Calculated properties

[r2SCAN] LuCuGa2 [Cmcm]: number of 4s electrons per gallium atom in filled states = 1.1, occupied Ga 4s band centre relative to E_F = -7.05 eV, number of 4p electrons per gallium atom in filled states = 2.4, occupied Ga 4p band centre relative to E_F = -3.46 eV
[r2SCAN] Y3MnAu5 [R-3]: one-dimensional rms displacement of Y atoms at 0 K = 0.042 angstrom, one-dimensional rms displacement of Mn atoms at 0 K = 0.049 angstrom, one-dimensional rms displacement of Au atoms at 0 K = 0.038 angstrom